Computed values

AlCo₅ in P-62m, hexagonal, biaxially strained by +2% in the (0001) plane, cell otherwise fixed; PBEsol+DMFT; max. long-lived d moment (PM state) 0.665 Bohr magnetons; largest instantaneous d-shell magnetic moment 1.560 Bohr magnetons; quasiparticle mass enhancement 1/Z 2.063
ordered GaSe₀.₂₅S₀.₇₅ in Cm, monoclinic; rev-vdW-DF2; calculated direct band gap 1.152 eV